Computed values

## CdEuGeS4 in Ama2
r²SCAN+rVV10 results
remark: in its own antiferromagnetic order
M_tot per f.u.: 0.00 μ_B

## Ge4PbRh6 in P-6m2
DFT (r2SCAN) results
M_tot per f.u.: 0.00 μ_B

## Be2(BO3)F in R-3c
DFT-PBE results
M_tot per f.u.: 0.00 μ_B

## HfVO4 in P-4m2
RPBE results
remark: another spin order may be lower
M_tot per f.u.: 1.00 μ_B

## CoHf3 in Cmcm
DFT-PBEsol results
M_tot per f.u.: 0.00 μ_B

## Li2FeP4O12 in Pc
hybrid DFT (HSE06) results
remark: the magnetic order is undecided
M_tot per f.u.: 0.00 μ_B

## CrVO4-type iron orthovanadate
r²SCAN+U results
M_tot per f.u.: 0.00 μ_B

## wolframite-type scandium orthoniobate
r²SCAN+rVV10 results
M_tot per f.u.: 0.00 μ_B

## MgMnO3 in R-3
DFT (r2SCAN) results
remark: other calculations of this phase find no net moment
M_tot per f.u.: 3.0 μ_B

## AlAu2Ti in Fm-3m
DFT (r2SCAN) results
M_tot per f.u.: 0.00 μ_B

## MgNb2O6 in Pbcn
DFT (r2SCAN) results
M_tot per f.u.: 0.00 μ_B

## Ag6CsPd9S2 in P-3
DFT (r2SCAN) results
remark: the magnetic order is undecided
M_tot per f.u.: 0.84 μ_B

## AgAl3Ti2 in R-3m
DFT (LDA) results
M_tot per f.u.: 0.00 μ_B

## AgCuMgSiTe4 in Pc
r²SCAN+rVV10 results
M_tot per f.u.: 0.00 μ_B

## InMo4Ti2 in Pnma
DFT (r2SCAN) results
M_tot per f.u.: 0.00 μ_B

## CsInS2 in I4/mcm
r²SCAN+rVV10 results
M_tot per f.u.: 0.00 μ_B